Calculated properties

Task: estimate the MEAM (force field) result for Fe3Co2Ni (space group P4/mmm).
Answer: conventional cell volume (6 atoms) 69.66 Å³

Task: estimate the GGA-PBEsol result for rock-salt hafnium(III) nitride (space group Fm-3m).
Answer: conventional cell volume 91.23 Å³ and number of formula units Z 4

Q: What does MS2 give for GaAlAsSb (space group P3m1)?
A: The conventional cell volume is 102.7 Å³, the number of formula units Z is 1 and the volume per atom is 25.69 Å³.

Q: What does WC give for Rb3Bi (space group P63/mmc)?
A: The conventional cell volume (Z = 2) is 395.4 Å³.

Q: What does PET-OMat-S (machine-learned potential) give for mercuric molybdate (space group C2/c)?
A: The conventional cell volume (24 atoms) is 354.6 Å³ and the volume per atom is 14.77 Å³.

Task: estimate the r2SCAN+D3 result for Ba2ZrS4 (space group I4/mmm).
Answer: conventional cell volume 387.1 Å³ and number of formula units Z 2

Q: What does r2SCAN+U give for Sr7Mn4O15 (space group P21/c)?
A: The conventional cell volume (52 atoms) is 681.2 Å³.

Task: estimate the MEAM (force field) result for CrNi3 (space group P-6m2).
Answer: conventional cell volume (4 atoms) 44.83 Å³